In the lab, unstrained Nb3Sn (A15, Pm-3n) shows a band gap of 0 eV (a metal, no gap).
Q: What does hybrid DFT (HSE06) give for cubic Nb₃Sn (+0.8% strain applied along the [001] axis)?
A: The calculated bandgap is 0.0 eV.

Task: estimate the hybrid DFT (HSE06) result for Bi₄HgSeS₆ (C2/m, monoclinic).
Answer: calculated bandgap 1.5 eV